DFT results

We ran r2SCAN on zirconium-copper-aluminum amorphous alloy (67 at.% Zr, 28 at.% Cu and 5 at.% Al) (remark: a learned potential made the glass) and found that its resistivity ρ at 300 K (Kubo-Greenwood) is 165 μΩ·cm.
We ran r2SCAN on KPt5 (P6/mmm) and found that its nearest-neighbour Pt–Pt distance is 2.67 Å and its d_NN(K–Pt) is 3.16 Å.
We ran r2SCAN on orthorhombic PdPtNi6B4 (Amm2, orthorhombic) and found that its N(E) within ~0.4 eV of E_F is 0.573 states/eV per atom and its formation energy referenced to the Fmm2 phases of PdNi3B2 and PtNi3B2 is -0.475 meV/atom.
We ran r2SCAN on monoclinic CrRh6Ir2 (C2/m, monoclinic) and found that its mean Bader atomic volume of chromium is 9.2 Å³, its mean Bader atomic volume of rhodium is 13.8 Å³ and its mean Bader atomic volume of iridium is 15.8 Å³.
When tetragonal Ca2YAu (P4mm, tetragonal) is calculated with r2SCAN, the electronic DOS at the Fermi energy is 0.69 per eV per atom.
When K2PdTe3O12 (R-3m) is calculated with r2SCAN shifted to the HSE06 gap, the long-wavelength index of refraction is 2.01, the electronic dielectric constant is 4.02, the refractive index at 589 nm is 2.09, the long-wavelength refractive-index anisotropy is 0.026, the birefringence value (Δn) at λ = 589 nm is 0.039 and the Abbe number V_d is 15.
We ran SCAN+rVV10 on the (010) surface of ScNiGe (Pnma) (6.1 Å film) and found that its N(E) within ~0.2 eV of E_F is 0.571 states/eV per atom.
When hexagonal CsKPdGe2 (P-6m2, hexagonal) (biaxial ε_∥ = +2%, (10-10) plane) is calculated with SOGGA, the lowest zone-center optical phonon frequency (negative if imaginary) is 25.22 1/cm.